DFT results

Formula	Space group	Case	Functional	Thermopower S with 1e+18 carriers/cm³ at 600 K [μV/K]	Thermopower S with 1e+19 carriers/cm³ at 600 K [μV/K]	Thermopower S with 1e+20 carriers/cm³ at 600 K [μV/K]	Thermopower S with 1e+21 carriers/cm³ at 600 K [μV/K]
CeLi<sub>8</sub>O<sub>6</sub>	R-3, No. 148	valence-band holes	r²SCAN + spin-orbit coupling	809	611	412	214